Calculated properties

compound & space group & method & product of λ and the phonons' mean square energy in r2SCAN [meV²] & logarithmic mean energy of the phonons that couple in r2SCAN [meV] \\
\hline
Ni3PtSi4 (nickel platinum silicide) & #11 & r²SCAN & 195 & 20.3 \\